Calculated properties

## Li$_2$MgSiS$_4$ [I$\bar{4}$2m, No. 121]
r2SCAN results
density: 2.02 g/cm³
energy above competing phases: 14 meV/atom
cohesive energy: 4.00 eV/atom

## Zn$_2$OF$_2$ [R3m, No. 160]
rev-vdW-DF2 results
density: 4.76 g/cm³
energy above competing phases: 144 meV/atom

## Mg$_2$Pt$_3$Ge (magnesium platinum germanide) [R$\bar{3}$m, No. 166]
r2SCAN results
density: 11.80 g/cm³
energy above competing phases: 36 meV/atom
cohesive energy: 4.79 eV/atom
states at Fermi level: 0.27 per eV per atom

## PtTe [R-3m]
optB86b-vdW results
density: 11.57 g/cm³
energy above competing phases: 0 meV/atom
states at Fermi level: 0.51 per eV per atom

## KCuCl3 [Cmcm]
r²SCAN+rVV10 results
density: 2.55 g/cm³
energy above competing phases: 75 meV/atom
cohesive energy: 3.15 eV/atom
expt.: KCuCl3 (monoclinic, P21/c): density = 2.86 g/cm³

## CaBeSi (calcium beryllium silicide) [I4$_1$md, No. 109]
r²SCAN+rVV10 results
density: 2.29 g/cm³
cohesive energy: 3.97 eV/atom
states at Fermi level: 0.337 per eV per atom

## Cu3TiTe2 [R-3m]
HSE06+D3 results
density: 7.70 g/cm³
energy above competing phases: 236 meV/atom

## SrH2 [P63/mmc]
r2SCAN results
density: 3.58 g/cm³
energy above competing phases: 45 meV/atom
cohesive energy: 2.77 eV/atom
expt.: SrH2 (Pnma): cohesive energy = 2.69 eV per atom; SrH2 (distorted PbCl2 type, Pnma): density = 3.27 g/cm³

## Ti$_3$Pt$_3$CuSb$_2$ (titanium platinum copper antimonide) [P3m1, No. 156]
r2SCAN results
density: 10.01 g/cm³
cohesive energy: 5.15 eV/atom
states at Fermi level: 0.201 per eV per atom

## intermetallic BaMg$_2$Bi$_2$ [P$\bar{3}$m1, No. 164]
r²SCAN+rVV10 results
density: 5.94 g/cm³
energy above competing phases: -98 meV/atom
cohesive energy: 2.97 eV/atom
expt.: density = 5.95 g/cm³ (Al2CaSi2 type, X-ray density)

## pyrite-type CdSe$_2$
r²SCAN+rVV10 results
density: 6.14 g/cm³
energy above competing phases: 18 meV/atom
cohesive energy: 2.71 eV/atom

## FeCrO$_4$ (iron(II) chromate) [I4$_1$md, No. 109]
PBE+U results
density: 4.75 g/cm³
states at Fermi level: 0.03 per eV per atom

## NiMnF$_6$ (nickel manganese fluoride) [R$\bar{3}$, No. 148]
r²SCAN+U results
density: 4.12 g/cm³
energy above competing phases: -75 meV/atom

## intermetallic Nb$_2$Fe$_4$Co$_7$ [R$\bar{3}$m, No. 166]
PBE results
density: 8.58 g/cm³
energy above competing phases: 116 meV/atom
cohesive energy: 5.31 eV/atom
states at Fermi level: 1.40 per eV per atom

## Li$_2$NiCuP$_2$ (lithium nickel copper phosphide) [P$\bar{4}$m2, No. 115]
PBEsol results
density: 4.22 g/cm³
states at Fermi level: 0.51 per eV per atom

## CoRuP2 [Pmn21]
r2SCAN results
density: 7.35 g/cm³
cohesive energy: 5.01 eV/atom
states at Fermi level: 0.235 per eV per atom